First-principles data

formula & symmetry & method & result \\
\hline
Mn4HfSc & F-43m & DFT (r2SCAN) & electric field gradient V_zz at Sc -0.80 ×10²¹ V/m²; asymmetry parameter η of the Sc EFG tensor 0.00; Sc quadrupolar coupling magnitude 4.24 MHz; maximum scandium nuclear quadrupole resonance (NQR) frequency 0.908 MHz; electric field gradient V_zz at Hf -5.88 ×10²¹ V/m²; asymmetry parameter η of the Hf EFG tensor 0.00 \\
USiAsO & Pmmn & DFT (r2SCAN) & electric field gradient V_zz at Si -1.10 ×10²¹ V/m²; asymmetry parameter η of the Si EFG tensor 0.69; electric field gradient V_zz at As -7.19 ×10²¹ V/m²; asymmetry parameter η of the As EFG tensor 0.35; As quadrupolar coupling magnitude 54.0 MHz; maximum arsenic nuclear quadrupole resonance (NQR) frequency 27.6 MHz \\